At the r²SCAN+rVV10 level, Cs₂Au₂TiTe₄ (cesium gold titanium telluride) (C222) shows a Ti quadrupolar coupling constant CQ (absolute value) of 5.65 MHz, a highest Ti NQR frequency of 1.21 MHz, a main component Vzz of the EFG tensor at Te of 22.0 ×10²¹ V/m² and a tellurium electric field gradient (EFG) asymmetry parameter of 0.76. At the r²SCAN level, Ti5NbC5 (C2/m) shows a magnetization M of 0.00 μB per atom. At the r²SCAN+D3(BJ) level, the V_Ti⁰ defect (site 1 of 2) in TaTi₂Sn₂Se₁₀ (tantalum titanium tin selenide) (P3m1) (45-atom cell) shows a density of states within about 0.4 eV of the Fermi energy of 0.251 states/eV per atom. At the mBEEF level, the (110) face of V-Ru compound V₃Ru (Fm3̄m) (6.3 Å film) shows a density of states within about 0.2 eV of the Fermi energy of 1.226 states/eV per atom. According to r²SCAN, the Pd-Ag-Zn compound PdAg₃Zn₄ (Pmna) has an unscreened Drude plasma energy of 6.60 eV, a minimum Drude plasma frequency over polarization directions of 6.17 eV, a lowest plasmon energy ħω_pl of 9.35 eV, a −ε1/ε2 at 633 nm of 1.3, a solar absorptance of an opaque sample of 23 % and a luminous transmittance of a 10 nm thick film of 32 %. At the r²SCAN+U level, CaMnSnO₄ (calcium manganese tin oxide) (Imma) (at 600 K) shows a κL ∥ a (within one 100 nm grain) of 3.6 W/mK, a b-axis lattice thermal conductivity of a single 100 nm grain of 2.5 W/mK and a single-grain lattice thermal conductivity κl (c axis, 100 nm grain) of 2.5 W/mK. According to r²SCAN+rVV10, the (102) face of Ti-Ni-Cu compound TiNi₂Cu (Pmmn) (no spin) has a WF of 4.55 eV. At the r²SCAN level, La4MgAgZn2 (R-3m) shows a luminous transmittance of a 10 nm thick film of 24 %, a width of the energy range where the principal components of Re ε differ in sign of 0.00 eV and an average interband dielectric loss factor ε″ over the 800–2500 nm band of 33.